Simulation summary

r2SCAN gives Mg$_2$Pd$_2$Bi (P4/mbm) a unit cell volume (Z = 2) of 188.1 Å³ and a volume per atom of 18.81 Å³.

r2SCAN predicts that Ce$_5$Nb$_2$O$_{12}$ (C2/m) has a unit cell volume of 562.8 Å³, a number of atoms in the cell of 38 and a volume per atom of 14.81 Å³.

PBEsol gives ZrTaSi$_3$C$_5$ (Cm) a cell volume V of 241.7 Å³ and a number of atoms in the cell of 20.

PBE predicts that ordered Sn$_{0.25}$Ge$_{0.375}$Si$_{0.375}$ (R3m) has a unit cell volume (hexagonal axes) of 620.1 Å³, a number of atoms in the cell of 24 and a volume per atom of 25.84 Å³.

MACE-MPA-0 (machine-learned potential) gives SrAg$_2$GaSn (C2) a cell volume V (10 atoms) of 242.7 Å³.

r2SCAN predicts that TiCoPtGa (F-43m) has a unit cell volume (Z = 4) of 223.8 Å³ and a volume per atom of 13.99 Å³.

LDA gives Co$_2$PtNiSi$_2$ (P-4m2) a unit cell volume (6 atoms) of 74.80 Å³.

r2SCAN gives V$_{12}$Co$_3$Ni (Pmmm) a unit-cell volume (16 atoms) of 197.3 Å³.

PET-OMAD-S (machine-learned potential) gives monoclinic ZrO$_2$ a volume of the conventional unit cell (Z = 4) of 139.3 Å³.

MACE-MPA-0 (machine-learned potential) predicts that VRu3 (Pm-3m) has a unit cell volume of 55.18 Å³, a number of formula units Z of 1 and a volume per atom of 13.79 Å³.

PBEsol gives ZrNiCuAl (P-3m1) a cell volume V (8 atoms) of 117.2 Å³ and a volume per atom of 14.65 Å³.

HSE06 gives La$_3$ScS (Pm-3m) a cell volume of 172.5 Å³ and a number of formula units Z of 1.

SevenNet-0+D3(BJ) (machine-learned potential) predicts that ZnIn$_2$Se$_4$ (Ama2) has a volume of the unit cell (Z = 4) of 749.7 Å³.

r2SCAN predicts that CaLa3Au2 (Pmc21) has a volume of the conventional unit cell of 363.6 Å³ and a number of atoms in the cell of 12.

r2SCAN predicts that Cu$_4$ZnSn (P-1) has a unit-cell volume (Z = 1) of 82.08 Å³.

PBEsol predicts that Pt2AuCu (P4/mmm) has a cell volume of 58.71 Å³, a number of formula units Z of 1 and a volume per atom of 14.68 Å³.